DFT results

At the r²SCAN+D3(BJ)+SOC level, stannite Cu2HgGeS4 (space group I-42m) shows a volume of the conventional unit cell (Z = 2) of 312.0 Å³ and a volume per atom of 19.50 Å³. According to r²SCAN+rVV10, Ca10Sb2Te7 (space group I-4m2) has a cell volume of 1231 Å³ and a number of atoms in the cell of 38. According to DFT-r2SCAN, K2Li2ThO4 (space group C2/m) has a volume of the unit cell of 275.2 Å³ and a number of atoms in the cell of 18. According to revPBE, CsCl-type CuTi has a cell volume (2 atoms) of 30.05 Å³.